Crystal & Space group & Case & Theory & E$_m$ (3D) [eV] \\
\hline
ytterbium tetraboride & P4/mbm, no. 127 & V$_\text{B}$ migration, path: the easiest that leads in all three directions & r2SCAN on a learned potential's paths & 1.64 \\